Computed values

compound	space group	system	method	remark	result
Mn2CoAl	F-43m	As substituting for Co, 1 in 8	r²SCAN+rVV10	doubtful: the moment doesn't fit the electron count, so bands are partly filled on this k-mesh	net spin magnetization integrated over the cell 69.26 μB; max. atomic spin moment m$_{s}$ 3.885 μB
tetragonal LiMnSb	P4/nmm	tin replacing antimony (SnSb), substituted fraction x = 1/8	GGA-PBEsol	doubtful	net spin magnetization integrated over the cell 0.000 μB; max. atomic spin moment m$_{s}$ 3.735 μB
γ-gallium(II) selenide	-	rhodium replacing gallium (RhGa) (site 1 of 2), substituted fraction x = 1/14	rVV10	-	net spin magnetization integrated over the cell 2 μB; max. atomic spin moment m$_{s}$ 0.960 μB
orthorhombic CuK$_{2}$P	Cmcm	nickel replacing copper (NiCu), substituted fraction x = 1/8	GGA-PBEsol	-	net spin magnetization integrated over the cell 1 μB; max. atomic spin moment m$_{s}$ 0.574 μB
AgGeInS₄	No. 82	Cl_S, 1 in every 20 substituted	LDA	-	net spin magnetization integrated over the cell 1 μB; max. atomic spin moment m$_{s}$ 0.390 μB
tetragonal AgCs$_{2}$F$_{5}$	P4/mmm	barium replacing cesium (BaCs), 25% Ba doping	GGA-PBEsol	doubtful: the moment doesn't fit the electron count, so bands are partly filled on this k-mesh	net spin magnetization integrated over the cell 2.5 μB; max. atomic spin moment m$_{s}$ 0.620 μB
alpha-SrSiO3	C2/c	Au substituting for Si (site 2 of 2), 1 in 6	r²SCAN	-	net spin magnetization integrated over the cell 1 μB; max. atomic spin moment m$_{s}$ 0.335 μB
kyanite (Al$_{2}$O$_{5}$Si)	P-1	molybdenum replacing silicon (MoSi) (site 2 of 2), substituted fraction x = 1/4	r²SCAN	-	net spin magnetization integrated over the cell 2 μB; max. atomic spin moment m$_{s}$ 1.100 μB
Cs2V5O13	I4mm	Cl substituting for O (site 4 of 4), 1 in 26	r²SCAN	-	net spin magnetization integrated over the cell 3 μB; max. atomic spin moment m$_{s}$ 0.788 μB
L12 CrPt$_{3}$	Pm-3m	hafnium replacing platinum (HfPt), substituted fraction x = 1/24	GGA-PBEsol	doubtful	net spin magnetization integrated over the cell 22.91 μB
rhombohedral Ba$_{6}$Ni$_{5}$O$_{15}$	R32	aluminum replacing nickel (AlNi) (site 3 of 3), substituted fraction x = 1/5	PBEsol+SOC	-	net spin magnetization integrated over the cell 2.996 μB; max. atomic spin moment m$_{s}$ 1.704 μB; maximum absolute m$_{orb}$ over all atomic sites 0.791 μB
orthorhombic dicalcium stannate	Imma	indium replacing tin (InSn), substituted fraction x = 1/4	SCAN	doubtful: the moment doesn't fit the electron count, so bands are partly filled on this k-mesh	net spin magnetization integrated over the cell 0.862 μB; max. atomic spin moment m$_{s}$ 0.129 μB
CsBiO2	C2/c	neutral Cu interstitial, 32-atom cell	r²SCAN+D3(BJ)-ATM	-	net spin magnetization integrated over the cell 1 μB; max. atomic spin moment m$_{s}$ 0.181 μB
MgV2O6	C2/m	Br substituting for O (2-fold site), 1 in 36	LDA	-	net spin magnetization integrated over the cell 1 μB; max. atomic spin moment m$_{s}$ 0.834 μB